## Ta6O13(TeO3)2 in P63/m, Sb on Te's site
r2SCAN+rVV10 with HSE06 band edges results
transition level above valence band (+3/+1): 1.57 eV
transition level below conduction band (+3/+1): 2.76 eV
transition level above valence band (+1/-1): 2.10 eV
transition level below conduction band (+1/-1): 2.23 eV